DFT results

Within DFT (PBEsol), Co3NiSiPb in P3m1 is found to have a cell volume of 76.55 Å³ and a number of formula units Z of 1. Within DFT (PBEsol), Al2TeSe in C2 is found to have a conventional cell volume of 528.7 Å³, a number of formula units Z of 6 and a volume per atom of 22.03 Å³.